According to HSE06, Cr substituting for Al (CrAl) in brownmillerite Al₂Ca₂O₅ (site 4a at 0 0 0.49) has a FWHM at 300 K of the luminescence from hole capture by a centre of charge -1 of 0.85 eV.
At the r2SCAN with HSE06 band edges level, O vacancy in H-type La2Si2O7 (space group P-1) (site 2i at 0.06 0.98 0.15) (remark: further charges may be stable) shows an emission bandwidth at 300 K for electron capture by a center of charge +1 of 0.77 eV.
According to r2SCAN+rVV10 with HSE06 band edges, N substituting for S (NS) in SSeSi (space group P2₁/c) has an emission bandwidth at 300 K for electron capture by a center of charge 0 of 0.37 eV.
According to r2SCAN with HSE06 band edges, Mg substituting for Y (MgY) in perovskite GaO₃Y has an emission bandwidth at 300 K for electron capture by a center of charge 0 of 0.71 eV.
According to r2SCAN with HSE06 band edges, C on N's site in wurtzite AlN (space group P63mc) has an emission bandwidth at 300 K for electron capture by a center of charge 0 of 0.56 eV.
At the r2SCAN with HSE06 band edges level, N substituting for O (NO) in Mg₃O₆Te (space group R3) (site 9b at 0.04 0.7 0.77) shows a FWHM at 300 K of the luminescence from hole capture by a centre of charge -1 of 0.69 eV.
At the r2SCAN with HSE06 band edges level, interstitial Sc (Scᵢ) in CuS₂Sc (space group P3m1) (remark: further charges may be stable) shows a FWHM at 300 K of the luminescence from hole capture by a centre of charge +2 of 0.30 eV.
According to HSE06, a Sr-site vacancy (VSr) in monoclinic O₄SiSr₂ (site 4e at 0.31 0.16 0.08) has an emission bandwidth at 300 K for electron capture by a center of charge -1 of 0.86 eV.
At the r2SCAN with HSE06 band edges level, an O-site vacancy (VO) in CoNbO₄ (space group C2/m) (site 4i at 0.26 0 0.64) (remark: further charges may be stable) shows a FWHM at 300 K of the luminescence from hole capture by a centre of charge 0 of 0.38 eV.
At the r2SCAN+rVV10 with HSE06 band edges level, As on S's site in Zn2P2S6 (space group C2/m) (site 8j at 0.25 0.33 0.25) (remark: further charges may be stable) shows an emission bandwidth at 300 K for electron capture by a center of charge 0 of 0.38 eV.
At the DD-RSH-CAM level, an interstitial Al atom (Alᵢ) in rutile O₂Ti shows a FWHM at 300 K of the luminescence from hole capture by a centre of charge +2 of 0.71 eV.
At the r2SCAN+rVV10 with HSE06 band edges level, antisite Sb on the Ge sublattice (SbGe) in Ba₂GeS₁₀Sb₄ (space group P4₂/mbc) shows a FWHM at 300 K of the luminescence from hole capture by a centre of charge -1 of 0.39 eV.
At the r2SCAN+rVV10 with HSE06 band edges level, Br substituting for S (BrS) in BaS₃ (space group P4̄2₁m) (site 4e at 0.18 0.68 0.48) shows an emission bandwidth at 300 K for electron capture by a center of charge 0 of 0.39 eV.
At the DD-RSH-CAM level, an interstitial Ru atom (Ruᵢ) in bixbyite O₃Sc₂ (remark: further charges may be stable) shows a FWHM at 300 K of the luminescence from hole capture by a centre of charge +1 of 0.80 eV.
At the r2SCAN with HSE06 band edges level, Cr on Y's site in gamma-Y2Si2O7 (space group P21/c) shows a FWHM at 300 K of the luminescence from hole capture by a centre of charge -1 of 0.84 eV.
According to r2SCAN with HSE06 band edges, Sn on Ga's site in BaGaF5 (space group P212121) has a FWHM at 300 K of the luminescence from hole capture by a centre of charge -1 of 0.83 eV.
According to r2SCAN with HSE06 band edges, Er vacancy in ErMoO4F (space group P21/c) has an emission bandwidth at 300 K for electron capture by a center of charge -2 of 0.79 eV.
At the r2SCAN with HSE06 band edges level, C substituting for N (CN) in Be₂N₃P (space group Cmc2₁) (site 4a at 0 0.35 0.86) shows an emission bandwidth at 300 K for electron capture by a center of charge 0 of 0.72 eV.
According to r2SCAN with HSE06 band edges, antisite Sn on the Ba sublattice (SnBa) in BaF₆Sn (space group R3̄) (remark: further charges may be stable) has an emission bandwidth at 300 K for electron capture by a center of charge +2 of 0.94 eV.
According to r2SCAN+rVV10 with HSE06 band edges, F substituting for Se (FSe) in As₂Se₃ (space group C2/m) (site 4i at 0.27 0 0.33) has an emission bandwidth at 300 K for electron capture by a center of charge 0 of 0.36 eV.
According to r2SCAN with HSE06 band edges, Ge substituting for B (GeB) in cristobalite-type BO₄P (remark: further charges may be stable) has a FWHM at 300 K of the luminescence from hole capture by a centre of charge 0 of 1.00 eV.
At the r2SCAN with HSE06 band edges level, a Rb-site vacancy (VRb) in O₄Rb₂TbY (space group P3̄m1) (remark: further charges may be stable) shows an emission bandwidth at 300 K for electron capture by a center of charge 0 of 0.58 eV.
At the r2SCAN with HSE06 band edges level, N on O's site in CaCrO4 (space group I41/amd) shows an emission bandwidth at 300 K for electron capture by a center of charge 0 of 0.53 eV.
At the r2SCAN+rVV10 with HSE06 band edges level, Cr substituting for Zn (CrZn) in ordered Cd₀.₂₅Zn₀.₇₅Se (space group Amm2) (site 4e at 0.5 0.25 0.25) shows an emission bandwidth at 300 K for electron capture by a center of charge +1 of 0.29 eV.